DFT results

r2SCAN+U predicts that AgPuCl6 (R-3) has a sizes of spin moments (with spin-orbit coupling, Pu) of 3.28 μB.
DFT-r2SCAN predicts that Hf6Zr2Mn (P-62m) has a sizes of spin moments (with spin-orbit coupling, Mn) of 3.72 μB.